First-principles data

At the r2SCAN+rVV10 level, Rh2NiZn4 in I4/mmm, no. 139 shows a volume of the unit cell of 195.6 Å³ and a number of atoms in the cell of 14.
According to r2SCAN+rVV10, Sc3CHS2 in R3m, no. 160 has a unit cell volume (hexagonal axes, 21 atoms) of 293.8 Å³ and a volume per atom of 13.99 Å³.
At the r2SCAN+rVV10 level, mäkinenite (NiSe) shows a unit cell volume (hexagonal axes, 18 atoms) of 283.3 Å³.
At the DFT-PBEsol level, LuCuS2 in P3m1 shows a conventional cell volume of 74.86 Å³, a number of atoms in the cell of 4 and a volume per atom of 18.72 Å³.
According to PET-OMat-S (machine-learned potential), Sc3InN4 in I4/mmm, no. 139 has a unit cell volume (16 atoms) of 190.7 Å³ and a volume per atom of 11.92 Å³.
According to rev-vdW-DF2, Ge2SSe in Pmc2_1, no. 26 has a unit cell volume (8 atoms) of 177.5 Å³.
At the PET-OMAD-S (machine-learned potential) level, Cs2PtTeO6 in P-3m1, no. 164 shows a conventional cell volume of 195.0 Å³ and a number of formula units Z of 1.
According to DFT (r2SCAN), Sc5Bi2Sb2Te in C2/m has a unit cell volume (20 atoms) of 523.9 Å³.
According to PET-OMAD-S (machine-learned potential), Pb2MgSnS4 in P2/m has a volume of the unit cell (Z = 1) of 184.8 Å³.
At the EAM (force field) level, A15 Ta shows a cell volume V (8 atoms) of 148.4 Å³.
At the DFT (r2SCAN) level, Y2MgFe3 in R-3m shows a unit cell volume (hexagonal axes, Z = 9) of 1009 Å³ and a volume per atom of 18.68 Å³.
At the DFT-PBE level, Zn4N2ICl in Pc, no. 7 shows a cell volume of 307.8 Å³ and a number of formula units Z of 2.
At the DFT (r2SCAN) level, NaLiRa2F6 in P4/mmm shows a unit cell volume (10 atoms) of 144.9 Å³.
According to DFT (r2SCAN), La6MgSn2S14 in P3, no. 143 has a volume of the unit cell of 563.5 Å³ and a number of atoms in the cell of 23.
At the DFT (r2SCAN) level, BaAg2SeTe in P3m1, no. 156 shows a unit cell volume (5 atoms) of 145.4 Å³ and a volume per atom of 29.08 Å³.
According to PET-OMat-S (machine-learned potential), RuNiCu in P3m1, no. 156 has a conventional cell volume of 37.03 Å³ and a number of atoms in the cell of 3.
According to r2SCAN+rVV10, Na2CeThTe4 in P2/m has a unit cell volume of 261.4 Å³ and a number of atoms in the cell of 8.
At the r2SCAN-L level, MgCdS2 in Amm2, no. 38 shows a unit cell volume of 399.1 Å³ and a number of formula units Z of 4.
According to PET-OMAD-S (machine-learned potential), Cd4MgTe5 in R-3m has a unit cell volume (hexagonal axes, 30 atoms) of 801.7 Å³.
According to r2SCAN+U, NaCuOsO5 in C2/c, no. 15 has a volume of the unit cell of 404.8 Å³, a number of atoms in the cell of 32 and a volume per atom of 12.65 Å³.
At the r2SCAN+SOC level, TiMo5 in Cmmm, no. 65 shows a volume of the unit cell of 187.5 Å³ and a number of atoms in the cell of 12.
At the DFT (r2SCAN) level, Zn4Ti3Ge3O16 in P-1 shows a unit cell volume of 283.7 Å³ and a number of atoms in the cell of 26.
According to MACE-MPA-0 (machine-learned potential), MgZrO3 in R-3, no. 148 has a unit cell volume (hexagonal axes, 30 atoms) of 362.3 Å³ and a volume per atom of 12.08 Å³.
At the PET-OMat-S (machine-learned potential) level, K3MnCl5 in I4/mcm, no. 140 shows a unit-cell volume (36 atoms) of 1078 Å³.